First-principles data

| compound | symmetry | system | functional | remark | result | experimental value |
|---|---|---|---|---|---|---|
| triclinic CaBi2B4O10 | P-1 | - | DFT-r2SCAN | - | electronic part of the relative permittivity (ε_el) 3.66; ionic part of the relative permittivity 11.4; refractive index n 1.91; birefringence 0.084; reflectivity below the band gap 0.098; high-frequency polarizability α_∞ 22.6 Å³ per formula unit | - |
| CsBaPaS4 | I4mm | - | r²SCAN+rVV10 | - | unsigned quadrupole coupling constant (QCC) of Ba 28.6 MHz; position of the highest-frequency peak in the barium NQR spectrum 14.3 MHz; electric field gradient (EFG) V_zz at protactinium nuclei -18.0 ×10²¹ V/m²; Pa quadrupolar asymmetry parameter η_Q 0.00 | - |
| orthorhombic MnCoSn | Pmmn | - | DFT-r2SCAN | - | net magnetic moment μ 0.00 μ_B/atom | MnCoSn (Ni2In type, P63/mmc): saturation moment per atom 0.7 μB |
| monoclinic Cs3GaAs2 | P2_1/c | - | r²SCAN+rVV10 | - | energy offset between the first and second valence bands 0.00 eV | - |
| tetragonal Y2CoPtB | P4/mmm | (110) biaxial strain, ε_∥ = +3%, ε_⊥ = 0 | DFT-r2SCAN | - | lowest zone-centre optic mode frequency (negative when imaginary) -30.18 cm^-1 | - |
| triclinic cobalt pyrophosphate | P-1 | - | r²SCAN+U shifted to the HSE06 gap | - | refractive index n at 21° from [100] (λ = 589 nm) 1.73; refractive index n for 589 nm light polarised at 25° to the c axis 1.75; principal refractive index at 589 nm (22° from b) 1.76 | - |
| monoclinic SrSn2GeBr8 | P2/m | - | r²SCAN+rVV10 | - | m* of holes at 11° from the c-axis 0.52 mₑ; hole mass along the b-axis 0.59 mₑ; hole effective mass m_h* at 11° from the (100) normal 0.71 mₑ | - |
| monoclinic Nd2TiVO6 | C2/m | - | DFT-r2SCAN | - | E_form -3.38 eV atom⁻¹ | - |
| tetragonal AgInSe2(110)/trigonal Hf2N2S(01-11) | - | - | r²SCAN+rVV10 with HSE06 band edges | - | valence-band edge of AgInSe2 above that of Hf2N2S -0.188 eV; conduction-band edge of AgInSe2 above that of Hf2N2S -1.06 eV | - |
| monoclinic Y2Zn6Al | C2/m | - | DFT-r2SCAN | - | imaginary dielectric function ε_2 (interband only) at 3 eV 15; imaginary dielectric function ε_2 (interband only) at 5 eV 6.3 | - |
| Ag3InF7 | Cm | - | DFT-r2SCAN | - | spin polarization of the current -100 % | - |
| monoclinic Ir2CoNi | C2/m | - | MACE-MPA-0 (machine-learned potential) | - | lowest zone-centre optic mode frequency (negative when imaginary) 105.8 cm^-1 | - |
| Y(0001)/LiF(001) (rock salt structure) interface | - | - | r²SCAN+rVV10 | this method failed a lab check: a work of adhesion's change between two substrates | work of separation W_sep 0.310 J/m2; W_adh (upper limit 2 × metal surface energy) 0.307 J/m2; wetting angle 138 deg | - |
| TlBSe3 | Cc | - | r²SCAN+SOC | The undoped crystal's own electrons and holes change the coefficient by 10 μV/K or more up to 10¹⁸ per cm³ at 900 K, and the second set's often at heavier doping and lower temperature too. Those values hang on the gap, and on giving electrons and holes the same relaxation time. r2SCAN usually makes a gap too narrow. HSE06 gives these bands a gap of 1.56 eV | Seebeck coefficient α at 600 K without doping -468 uV/K; Seebeck coefficient α at 900 K without doping -300 uV/K | - |
| orthorhombic La2YBi3 | Immm | - | r²SCAN+rVV10 | - | B_0 55 GPa | - |
| triclinic C19H17NO2 | P-1 | - | r²SCAN+SOC | - | magnitude of the valence-band spin splitting 0.00 meV; valence-band spin-splitting constant 0.00 eV Å; conduction band spin-splitting energy 0.00 meV; conduction-band spin-splitting coefficient α 0.00 eV Å | - |